formula	space group	theory	result
monoclinic Ga3Al4P2As5	Cm, no. 8	DFT (PBEsol)	unit cell volume 617.8 Å³; number of atoms in the cell 28; volume per atom 22.07 Å³
orthorhombic SnGe2SiO8	Pmmm, no. 47	DFT (r2SCAN)	unit-cell volume 231.5 Å³; number of formula units Z 2
orthorhombic Au3Cu4	Fmmm, no. 69	EAM (force field)	unit cell volume 397.5 Å³; number of atoms in the cell 28
CuCdAlS3	Cm	DFT-LDA	conventional cell volume 236.4 Å³; number of formula units Z 2; volume per atom 19.70 Å³